[r2SCAN+rVV10] InBi (P4/nmm): isochoric heat capacity (50 K) = 34.2 J/(mol K), isochoric heat capacity (100 K) = 44.8 J/(mol K), isochoric heat capacity (200 K) = 48.4 J/(mol K), isochoric heat capacity (298 K) = 49.2 J/(mol K), isochoric heat capacity (600 K) = 49.8 J/(mol K), isochoric heat capacity (1000 K) = 49.8 J/(mol K)
[DFT (r2SCAN)] TiNbCu2Si4 (#99): energy above hull = 0.0 meV/atom, cohesive energy = 5.15 eV/atom, states at Fermi level = 0.18 per eV per atom, unenhanced Sommerfeld coefficient = 3.44 mJ/(mol K²), density = 5.73 g/cm³
[DFT (r2SCAN)] Rh4AgIn5 (#123): energy above hull = 58 meV/atom, cohesive energy = 4.06 eV/atom, states at Fermi level = 0.36 per eV per atom, unenhanced Sommerfeld coefficient = 8.6 mJ/(mol K²), density = 10.6 g/cm³
[DFT (r2SCAN)] CaB4S7 (#31): vibrational entropy (50 K) = 13 J/(mol K), vibrational entropy (100 K) = 52 J/(mol K), vibrational entropy (200 K) = 140 J/(mol K), vibrational entropy (298 K) = 218 J/(mol K), vibrational entropy (600 K) = 394 J/(mol K), vibrational entropy (1000 K) = 538 J/(mol K)
[PBEsol+DMFT] SrMn2Al9 (P6/mmm): electronic heat capacity coefficient γ = 72.28 mJ/(mol K²)
[DFT (r2SCAN)] Mg2Ta2FeCoIr2 (#115): energy above hull = 63 meV/atom, cohesive energy = 5.76 eV/atom, states at Fermi level = 0.40 per eV per atom, unenhanced Sommerfeld coefficient = 7.44 mJ/(mol K²), density = 12.82 g/cm³, formation energy with spin-orbit coupling = -0.387 eV/atom
[PBEsol+DMFT] CuCo3Ni2 (#38): electronic heat capacity coefficient γ = 131.88 mJ/(mol K²)
[PBEsol+DMFT] PtCoNi (#156): electronic heat capacity coefficient γ = 73.89 mJ/(mol K²)
[DFT (r2SCAN)] Gd4B3C4 (#10): energy above hull = 5 meV/atom, cohesive energy = 6.44 eV/atom, states at Fermi level = 0.16 per eV per atom, unenhanced Sommerfeld coefficient = 4.3 mJ/(mol K²), density = 7.43 g/cm³
[r2SCAN+rVV10] a-Al2O3–SiO2–P2O5 (43.1 mol% Al2O3, 46.2 mol% SiO2, 10.8 mol% P2O5) (remark: a learned potential made the glass; the cells have voids): vibrational entropy at 300 K = 1.67 k_B per atom, zero-point energy = 98.7 meV/atom
[r2SCAN+U, harmonic, at constant volume] CdMnO2 (#166), element: O: harmonic heat capacity at 298 K by r2SCAN+U = 87.6 J/(mol K)
[DFT (r2SCAN)] MnRh5Cu2 (#139): energy above hull = 59 meV/atom, cohesive energy = 4.84 eV/atom, states at Fermi level = 0.99 per eV per atom, unenhanced Sommerfeld coefficient = 18.72 mJ/(mol K²), density = 10.95 g/cm³
[PBEsol+DMFT] Cr3Si-type V3Pt: electronic heat capacity coefficient γ = 21.840 mJ/(mol K²)
[DFT (r2SCAN)] Eu2Au2Sn5 (P21/m): energy above hull = 22 meV/atom, cohesive energy = 3.59 eV/atom, states at Fermi level = 0.45 per eV per atom, unenhanced Sommerfeld coefficient = 9.54 mJ/(mol K²), density = 9.38 g/cm³, formation energy with spin-orbit coupling = -0.546 eV/atom
[DFT (r2SCAN)] SrNi2Zn2 (Fddd): energy above hull = 85 meV/atom, cohesive energy = 2.95 eV/atom, states at Fermi level = 0.44 per eV per atom, unenhanced Sommerfeld coefficient = 5.15 mJ/(mol K²), density = 6.18 g/cm³
[DFT (r2SCAN)] Ba3Ni3Ga8 (Immm): energy above hull = 140 meV/atom, cohesive energy = 3.43 eV/atom, states at Fermi level = 0.34 per eV per atom, unenhanced Sommerfeld coefficient = 11.3 mJ/(mol K²), density = 6.37 g/cm³